La$_{3}$SbN$_{2}$ (space group P2$_{1}$/m, no. 11), temperature: 300 | Boltzmann equation in r²SCAN | mean lattice thermal conductivity at 300 K by the Boltzmann equation in r2SCAN: 2.36 W/(m K) | lattice thermal conductivity in its worst direction at 300 K by the Boltzmann equation in r2SCAN: 1.05 W/(m K) | ratio of the best direction's lattice thermal conductivity to the worst's at 300 K by the Boltzmann equation in r2SCAN: 4.27 | mean width of the phonons, as a share of their frequency, at 300 K by the Boltzmann equation in r2SCAN: 1.80 % | share of the lattice thermal conductivity that is tunnelling between modes at 300 K by the Boltzmann equation in r2SCAN: 6.43 %